Calculated properties

formula, space group, system, functional, result
Mn5Ge2, "Ibam, #72", at 300 K, DFT (r2SCAN), cubic forces at classical thermal displacements percent of harmonic 18; four phonon percent of heat carrying phonons scattering 6; tunnelling percent of conductivity 11
Hf2RuPt, "Cmcm, #63", -, DFT (r2SCAN), formation energy -0.99 eV per atom